compound & symmetry & method & distance to the next valence band [eV] \\
\hline
Ba$_{7}$B$_{4}$Se$_{13}$ & C2/c, monoclinic & r2SCAN+rVV10 & 0.00 \\
K$_{2}$Cs$_{2}$TeO$_{5}$ & P4$_{2}$/mnm, tetragonal & r2SCAN & 0.00 \\
Cu$_{2}$O$_{3}$ & Fdd2, orthorhombic & r2SCAN & 0.00 \\
Th$_{3}$CeSr$_{4}$P$_{8}$ & R$\bar{3}$m, rhombohedral & r2SCAN+rVV10 & 0.00 \\
MgZrO3 & R3c & r2SCAN & 0.00 \\
Cs2Sc2ZrS6 & C2/m & r2SCAN+rVV10 & 0.00 \\
Sr2SnS3 & Immm & r2SCAN+rVV10 & 1.58 \\
Sn$_{5}$CaTe$_{6}$ & C2/m, monoclinic & r2SCAN+rVV10 & 0.14 \\